First-principles data

## tetragonal Ti<sub>3</sub>Ru<sub>2</sub>Pd (P4/mmm, No. 123), 99Ru Mössbauer effect
DFT (r2SCAN) results
isomer shift at Ru nuclei with respect to a metallic Ru absorber: 0.05 mm/s
quadrupolar coupling constant at the Ru nucleus: 0.11 mm/s
Ru-site V<sub>zz</sub>: 1.37 ×10²¹ V/m²
η of the EFG at Ru: 0.00

## PdSbTe4 (P2/m)
r2SCAN+rVV10 results
Fermi-level DOS including spin-orbit effects: 0.46 per eV per atom